Calculated properties

Hf₂PS₂ [R-3m] by r2SCAN+rVV10 → monolayer strain on release from the crystal 0.0 %, stacking period per layer in the parent crystal 8.91 Å, minimum interatomic separation between neighbouring layers 3.63 Å
RhPBr2 [P3m1] by r2SCAN+rVV10 → monolayer strain on release from the crystal 0.0 %, stacking period per layer in the parent crystal 8.01 Å, minimum interatomic separation between neighbouring layers 3.71 Å
Pd₂ZrTe₃ [P2₁/m] by r2SCAN+rVV10 → monolayer strain on release from the crystal -0.9 %, stacking period per layer in the parent crystal 6.67 Å, minimum interatomic separation between neighbouring layers 3.73 Å